Simulation summary

At the DFT-LDA level, omega-phase titanium shows a cell volume V (3 atoms) of 47.48 Å³ and a volume per atom of 15.83 Å³.
According to MACE-MPA-0 (machine-learned potential), CuGeO2 in P3m1 has a cell volume V (4 atoms) of 52.22 Å³ and a volume per atom of 13.06 Å³.
At the GGA-PBEsol level, Mg3ZnIn4As4Se4 in R3m shows a cell volume V (hexagonal axes) of 1293 Å³ and a number of atoms in the cell of 48.
According to SOGGA11, Be2Mg5ZnS8 in C2 has a cell volume V (32 atoms) of 651.0 Å³ and a volume per atom of 20.34 Å³.
At the r²SCAN level, triclinic CHf₄N₂ in P1, No. 1 shows a cell volume V of 94.82 Å³ and a number of formula units Z of 1.
According to HSEsol, orthorhombic Mg₅Ta₂Zr₂ in Immm, No. 71 has a cell volume V of 377.3 Å³ and a number of formula units Z of 2.
At the LAK level, tetragonal GeTi₂Zn in I4/mmm, No. 139 shows a cell volume V of 126.0 Å³ and a number of atoms in the cell of 8.
According to r²SCAN, orthorhombic S₃SrTe in P2₁2₁2₁, No. 19 has a cell volume V of 562.0 Å³ and a number of atoms in the cell of 20.